DFT-r2SCAN predicts that Mg4InGa (C2/m) has a mean Bader effective charge Q_B of Mg of 1.28 e, a mean Bader effective charge Q_B of In of -2.48 e and a mean Bader effective charge Q_B of Ga of -2.63 e.

DFT-r2SCAN gives Y19Ir4In17 (P4/m) (remark: the magnetic order is undecided) a maximum magnetic moment on an individual atom of 0.23 μB, a magnetization of 0.01 T, a modulus of the electron spin polarization P(E_F) of 5 % and an energy by which FM order is favored over the best competing order of 3 meV per magnetic atom.

DFT-r2SCAN predicts that YNi2AsN (Cmcm) has a magnitude of the N quadrupole coupling constant of 2.02 MHz and a highest pure quadrupole resonance frequency of nitrogen of 1.76 MHz.

DFT-r2SCAN predicts that the (101) face of CaAu2Si2 (I4/mmm) (outermost layer Au, subsurface Si) has an E_vac − E_F of 4.9 eV.

r2SCAN+rVV10 gives Tl2BiInBr6 (R3) a rigidity modulus of 3.0 GPa, a Young modulus of 8.1 GPa, a Poisson ratio (ν) of 0.38, a mass per unit volume of 5.68 g cm⁻³, a B of 5.5 GPa and an A_U of 9.6.

r2SCAN+rVV10 gives NaPbScCl6 (P-31c) an effective mass of electrons in the (001) plane of 20 m₀.

DFT-r2SCAN predicts that Zr5Cr (C2/m) has an EFG tensor eigenvalue V_zz for Cr of 0.68 ×10²¹ V/m², a chromium electric field gradient (EFG) asymmetry parameter of 0.58, a magnitude of the Cr quadrupole coupling constant of 2.48 MHz and a highest pure quadrupole resonance frequency of chromium of 1.31 MHz.

DFT (LDA) gives W2CoAl3 (R-3m) (+1.5% biaxial strain in the (0001) plane) a density of states N(E) averaged over approximately E_F ± 0.2 eV of 0.310 states/eV per atom.